formula	space group	theory	PDOS(EF) of copper 3d orbitals per eV per atom of Cu	PDOS(EF) of tellurium 5s orbitals per eV per atom of Te	PDOS(EF) of tellurium 5p orbitals per eV per atom of Te	PDOS(EF) of selenium 4p orbitals per eV per atom of Se
monoclinic KCuTeSe3	P21/m	r²SCAN+rVV10	0.27	0.001	0.11	0.15